First-principles data

tantalum indium carbide Ta2In2C (space group P-3m1) by DFT-r2SCAN -> ρ 11.56 g cm⁻³, cohesive energy 5.90 eV/atom, Fermi-level density of states 0.586 per eV per atom
potassium cadmium iodide KCdI3 (space group Cmcm) by vdW-DF3-opt2 -> ρ 4.88 g cm⁻³, E_hull (compound itself excluded from the hull) 15 meV atom⁻¹
Rb2Ba9O9 (space group I4/mmm) by DFT-r2SCAN -> ρ 4.94 g cm⁻³, E_hull (compound itself excluded from the hull) 61 meV atom⁻¹, cohesive energy 4.69 eV/atom, Fermi-level density of states 0.08 per eV per atom
gadolinium magnesium rhodium boride GdMg3Rh5B (space group P2/m) by DFT-r2SCAN -> ρ 8.34 g cm⁻³, E_hull (compound itself excluded from the hull) 71 meV atom⁻¹, cohesive energy 4.80 eV/atom, Fermi-level density of states 0.39 per eV per atom
Bi2MgHfO6 (space group P21/c) by DFT-r2SCAN -> ρ 9.21 g cm⁻³, cohesive energy 5.30 eV/atom
BaTeS3 (space group R3m) by DFT-r2SCAN -> ρ 3.90 g cm⁻³, E_hull (compound itself excluded from the hull) 220 meV atom⁻¹, cohesive energy 3.48 eV/atom
intermetallic Pd2VGa (space group I4/mmm) by DFT-PBE -> ρ 9.33 g cm⁻³, E_hull (compound itself excluded from the hull) 91 meV atom⁻¹, cohesive energy 4.24 eV/atom, Fermi-level density of states 1.01 per eV per atom
Re3BeAlSi4 (space group I4mm) by DFT-r2SCAN -> ρ 10.28 g cm⁻³, cohesive energy 5.85 eV/atom, Fermi-level density of states 0.02 per eV per atom
P2O5 (space group Fdd2) by DFT-PBE -> ρ 2.45 g cm⁻³, E_hull (compound itself excluded from the hull) -198 meV atom⁻¹, cohesive energy 5.15 eV/atom [experiment: density = 2.72 g/cm³ (O-form, orthorhombic); P4O10 (phase not stated): cohesive energy = 6734.3 kJ/mol (enthalpy of atomisation at 298.15 K)]
cesium gallium oxide CsGaO2 (space group C2/c) by DFT-r2SCAN -> ρ 4.49 g cm⁻³
cesium copper sulfide CsCuS2 (space group Cmcm), no spin by DFT-r2SCAN -> ρ 3.06 g cm⁻³, cohesive energy 3.33 eV/atom
CsGaI4 (space group I-4) by r²SCAN+rVV10 -> ρ 4.55 g cm⁻³, E_hull (compound itself excluded from the hull) -77 meV atom⁻¹, cohesive energy 2.64 eV/atom